[DFT (PBEsol)] triclinic SrBaSb2H2 (P1, no. 1): unit-cell parameter a = 5.236 Å, b-axis length = 5.236 Å, unit-cell parameter c = 6.480 Å, volumetric mass density = 4.984 g/cm3, mean distance to the closest neighbouring atom = 2.133 Å, average distance from Ba to its 2 nearest neighbors = 2.793 Å
[r2SCAN meta-GGA] Na4PbCl6 (Cmcm): electron effective mass mn* (density of states) = 3.9 m_0, NC (300 K) = 2e+20 cm^-3, energy separation between the two lowest conduction bands = 0.00 eV, valence-band hole effective mass = 2.7 m_0, valence-band density-of-states effective mass = 4.6 m_0, effective density of states at the valence band edge at 300 K = 2.5e+20 cm^-3